{"compound": "MgZn2HgSe4", "space_group": "#5", "method": "PET-OMAD-S (machine-learned potential)", "conventional cell volume [Å³]": 395.8, "number of atoms in the cell": 16}
{"compound": "PbTiO2Te", "space_group": "#123", "method": "SevenNet-l3i5 (machine-learned potential)", "conventional cell volume (5 atoms) [Å³]": 95.47}